Formula, Theory, Reaction energy on oxide [eV]
Me3SiNMe2 (T = 380 °C), B3LYP-D3(BJ), -0.83